{"formula": "In5P4Sb", "sg": "I-4m2, no. 119", "case": "-1% isotropic strain within the (001) plane", "xc": "DFT-r2SCAN", "lowest optical phonon frequency at Γ (imaginary shown as negative) [cm-1]": 38.29}
{"formula": "Ir-Pt-Ag compound IrPt2Ag", "sg": "Pmmm, no. 47", "xc": "DFT-r2SCAN", "lowest optical phonon frequency at Γ (imaginary shown as negative) [cm-1]": 91.79}
{"formula": "BaSnSb2O8", "sg": "P-3m1, no. 164", "xc": "DFT-PBEsol", "lowest optical phonon frequency at Γ (imaginary shown as negative) [cm-1]": -102.5, "mean electronic dielectric constant ε∞": 3.795, "long-wavelength index of refraction (isotropic average)": 1.948}
{"formula": "Rb2SrOsO6 (rubidium strontium osmium oxide)", "sg": "Fm-3m, no. 225", "xc": "DFT-PBEsol", "lowest optical phonon frequency at Γ (imaginary shown as negative) [cm-1]": 68.20}
{"formula": "Ba-Ti-Bi compound BaTiBi3", "sg": "P63/mmc, no. 194", "xc": "DFT-PBEsol", "lowest optical phonon frequency at Γ (imaginary shown as negative) [cm-1]": 36.49}
{"formula": "Sn2Ge3S2Se3", "sg": "R3m, no. 160", "case": "at 0.5 GPa", "xc": "PET-MAD-S 1.6 (machine-learned potential)", "lowest optical phonon frequency at Γ (imaginary shown as negative) [cm-1]": 36.72}
{"formula": "Rb2KTlI4", "sg": "P2/m", "xc": "DFT-HSE06", "lowest optical phonon frequency at Γ (imaginary shown as negative) [cm-1]": 24.28}
{"formula": "SiGe3O8", "sg": "P-4, no. 81", "case": "+1.2% isotropic strain within the (001) plane", "xc": "MACE-MPA-0 (machine-learned potential)", "lowest optical phonon frequency at Γ (imaginary shown as negative) [cm-1]": 37.24}
{"formula": "NaLiSe (sodium lithium selenide)", "sg": "P42/mmc, no. 131", "xc": "DFT-PBEsol", "lowest optical phonon frequency at Γ (imaginary shown as negative) [cm-1]": 76.76, "mean electronic dielectric constant ε∞": 4.139, "long-wavelength index of refraction (isotropic average)": 2.034, "birefringence (ne − no)": 0.000}
{"formula": "LaZrPd2", "sg": "P4/mmm", "xc": "DFT-PBEsol", "lowest optical phonon frequency at Γ (imaginary shown as negative) [cm-1]": 58.27}
{"formula": "GaBP2", "sg": "P-4m2, no. 115", "case": "uniaxial strain ∥ [001]: +1%", "xc": "DFT-PBEsol", "lowest optical phonon frequency at Γ (imaginary shown as negative) [cm-1]": 162.2, "average lattice thermal conductivity at 300 K [W/(m K)]": 77.03, "lattice thermal conductivity perpendicular to the c axis at 300 K [W/(m K)]": 84.69, "lattice thermal conductivity κL along c at 300 K [W/(m K)]": 61.70, "isotropic average of the lattice thermal conductivity tensor at 300 K in the absence of isotopic disorder [W/(m K)]": 84.16}
{"formula": "BeCdSi2As4", "sg": "I-4", "case": "-2.25% uniaxial strain along [001], other dimensions held", "xc": "PET-OMAD-S (machine-learned potential)", "lowest optical phonon frequency at Γ (imaginary shown as negative) [cm-1]": 68.29}
{"formula": "Hg2Zn5S5Te2", "sg": "R3m, no. 160", "xc": "DFT-PBEsol", "lowest optical phonon frequency at Γ (imaginary shown as negative) [cm-1]": 21.05}
{"formula": "Cd2Zn3Se2Te3", "sg": "R3m, no. 160", "xc": "Stillinger-Weber (force field)", "lowest optical phonon frequency at Γ (imaginary shown as negative) [cm-1]": 36.51}
{"formula": "AgSbS2", "sg": "Pnma", "xc": "r2SCAN+D3(BJ)", "lowest optical phonon frequency at Γ (imaginary shown as negative) [cm-1]": 11.34}
{"formula": "ScSbSe", "sg": "P4/nmm, no. 129", "case": "uniaxial strain ∥ [001]: +1.5%", "xc": "DFT-r2SCAN", "lowest optical phonon frequency at Γ (imaginary shown as negative) [cm-1]": 48.11}
{"formula": "MnFe3", "sg": "P63/mmc", "xc": "SevenNet-l3i5 (machine-learned potential)", "lowest optical phonon frequency at Γ (imaginary shown as negative) [cm-1]": 123.2}
{"formula": "AgAuI2 (silver gold iodide)", "sg": "C2/m, no. 12", "xc": "B1WC", "lowest optical phonon frequency at Γ (imaginary shown as negative) [cm-1]": -33.54}
{"formula": "In3WTe2 (indium tungsten telluride)", "sg": "I4/mmm, no. 139", "xc": "DFT-r2SCAN", "lowest optical phonon frequency at Γ (imaginary shown as negative) [cm-1]": -25.75}
{"formula": "CoZn2", "sg": "P-3m1", "xc": "DFT-r2SCAN", "lowest optical phonon frequency at Γ (imaginary shown as negative) [cm-1]": 93.46}
{"formula": "CaMgZn2Al", "sg": "I-4m2", "case": "-0.75% biaxial strain in the (001) plane", "xc": "DFT-PBEsol", "lowest optical phonon frequency at Γ (imaginary shown as negative) [cm-1]": 106.5}
{"formula": "CuAu-ordered CuAlSe2", "xc": "DFT-r2SCAN", "lowest optical phonon frequency at Γ (imaginary shown as negative) [cm-1]": 75.12, "average lattice thermal conductivity at 300 K [W/(m K)]": 8.467, "lattice thermal conductivity perpendicular to the c axis at 300 K [W/(m K)]": 9.319, "lattice thermal conductivity κL along c at 300 K [W/(m K)]": 6.763, "isotropic average of the lattice thermal conductivity tensor at 300 K in the absence of isotopic disorder [W/(m K)]": 8.607}
{"formula": "Ba-Pt-Zn compound BaPt2Zn3", "sg": "P6/mmm, no. 191", "xc": "DFT-PBEsol", "lowest optical phonon frequency at Γ (imaginary shown as negative) [cm-1]": 64.48, "ρab (phonon-limited, 300 K) [μΩ cm]": 27.97, "c-axis electron-phonon resistivity at 300 K [μΩ cm]": 10.41, "λe-ph": 0.454, "conduction-electron mean free path at 300 K [nm]": 8.124}
{"formula": "Al-Ga compound Al4Ga", "sg": "I4/m, no. 87", "case": "in the Al4Si lattice", "xc": "DFT-HSE06", "lowest optical phonon frequency at Γ (imaginary shown as negative) [cm-1]": 148.6}
{"formula": "Cs2PbZn2Se3S", "sg": "Cm", "xc": "PET-OMat-S (machine-learned potential)", "lowest optical phonon frequency at Γ (imaginary shown as negative) [cm-1]": 35.37}
{"formula": "ZnNbF6 (zinc niobium fluoride)", "sg": "P312, no. 149", "xc": "DFT-r2SCAN", "remark": "doubtful: a missing or small moment may come from starting with too little spin, or none", "lowest optical phonon frequency at Γ (imaginary shown as negative) [cm-1]": 95.59}
{"formula": "Mn4SiC2As", "sg": "P-6m2, no. 187", "xc": "DFT (LDA)", "remark": "not the ground state; doubtful", "lowest optical phonon frequency at Γ (imaginary shown as negative) [cm-1]": 78.59}
{"formula": "SiS2", "sg": "Pna21, no. 33", "case": "+0.75% isotropic strain within the (001) plane", "xc": "PET-OMAD-S (machine-learned potential)", "lowest optical phonon frequency at Γ (imaginary shown as negative) [cm-1]": 83.46}
{"formula": "KIrS2 (potassium iridium sulfide)", "sg": "P63/mmc, no. 194", "xc": "DFT-PBEsol", "lowest optical phonon frequency at Γ (imaginary shown as negative) [cm-1]": 39.40, "mean electronic dielectric constant ε∞": 9.099, "long-wavelength index of refraction (isotropic average)": 3.017}
{"formula": "In2CoNiSb2 (indium cobalt nickel antimonide)", "sg": "R3m, no. 160", "case": "ε_biax = +1% in the (10-10) plane, all other strains zero", "xc": "PET-OMat-S (machine-learned potential)", "lowest optical phonon frequency at Γ (imaginary shown as negative) [cm-1]": 72.51}
{"formula": "RhTaO4 (rhodium tantalum oxide)", "sg": "I41md, no. 109", "xc": "DFT-r2SCAN", "lowest optical phonon frequency at Γ (imaginary shown as negative) [cm-1]": 118.2, "average lattice thermal conductivity at 300 K [W/(m K)]": 15.15, "lattice thermal conductivity perpendicular to the c axis at 300 K [W/(m K)]": 14.66, "lattice thermal conductivity κL along c at 300 K [W/(m K)]": 16.13, "isotropic average of the lattice thermal conductivity tensor at 300 K in the absence of isotopic disorder [W/(m K)]": 15.16}
{"formula": "Cd2HgSeTe2", "sg": "C2, no. 5", "xc": "PET-OMAD-S (machine-learned potential)", "lowest optical phonon frequency at Γ (imaginary shown as negative) [cm-1]": 24.78, "average lattice thermal conductivity at 300 K [W/(m K)]": 0.485, "isotropic average of the lattice thermal conductivity tensor at 300 K in the absence of isotopic disorder [W/(m K)]": 0.486}